monoclinic Cs2AsGeH (space group P2_1/m) by rev-vdW-DF2 => cell volume (Z = 2) 312.0 Å³
CoAl2 (space group Fm-3m) by r²SCAN => unit cell volume (Z = 4) 176.9 Å³
orthorhombic BT2 (BaTi2O5) (space group Pnma) by GGA-PBEsol => conventional cell volume (32 atoms) 433.1 Å³
Sm3ZnO (space group Cmcm) by r²SCAN => unit cell volume 446.4 Å³, number of atoms in the cell 20
cubic TiRhCuAl (space group F-43m) by r²SCAN => cell volume 221.1 Å³, number of atoms in the cell 16
rhombohedral magnesium rubidium phosphate (RbMgPO4) (space group R-3) by r2SCAN+rVV10 => unit-cell volume (hexagonal axes) 598.5 Å³, number of formula units Z 6
Mg4NiCu2 (space group R-3m) by r²SCAN => cell volume V (hexagonal axes, Z = 3) 347.9 Å³
hexagonal Zr2B2P (space group P-6m2) by r²SCAN => unit cell volume 67.30 Å³, number of formula units Z 1
TaNb3C4 (space group I4/mmm) by PET-OMat-S (machine-learned potential) => volume of the unit cell (16 atoms) 182.1 Å³
rhombohedral In4BSb5 (space group R3m) by HSE => unit cell volume (hexagonal axes) 949.9 Å³, number of formula units Z 3
W2SeO5 (space group I4/mmm) by HSE => volume of the unit cell 247.6 Å³, number of atoms in the cell 16
Sc4SbTe3 (space group I4/mmm) by r2SCAN+rVV10 => cell volume 402.6 Å³, number of formula units Z 2
C14 Laves phase TiFe2 by r²SCAN => volume of the conventional unit cell (12 atoms) 159.6 Å³
tetragonal Sc4NiPt2 (space group I4/mmm) by r²SCAN => unit cell volume 253.4 Å³, number of atoms in the cell 14, volume per atom 18.10 Å³
Ag3Au3Sn2 (space group R-3m) by GGA-PBEsol => cell volume V (hexagonal axes) 445.4 Å³, number of atoms in the cell 24, volume per atom 18.56 Å³
Be3HgMg2Te6 (space group Cm) by GGA-PBEsol => cell volume 660.1 Å³, number of formula units Z 2
monoclinic LiSnBr3 (space group P2_1/m) by GGA-PBEsol => unit cell volume (10 atoms) 310.5 Å³
monoclinic La5Nb2O12 (space group C2/m) by BEEF-vdW => cell volume V 606.1 Å³, number of atoms in the cell 38
TiRh (space group P4/mmm) by r²SCAN => unit cell volume (2 atoms) 29.55 Å³
Ca6N2Te3 (space group I4/mmm) by r2SCAN+rVV10 => unit cell volume (22 atoms) 562.5 Å³, volume per atom 25.57 Å³
monoclinic Ca2CuAu2 (space group C2/c) by r²SCAN => volume of the conventional unit cell (20 atoms) 443.4 Å³
orthorhombic Hf2Ta3C5 (space group Immm) by PET-OMat-S (machine-learned potential) => cell volume V 233.8 Å³, number of atoms in the cell 20, volume per atom 11.69 Å³
Ba2TiSnO6 (space group Fm-3m) by HSE => cell volume V 530.6 Å³, number of formula units Z 4, volume per atom 13.26 Å³
monoclinic Gd2MnCrO6 (space group P2_1/c) by r2SCAN+U => unit cell volume 227.8 Å³, number of atoms in the cell 20, volume per atom 11.39 Å³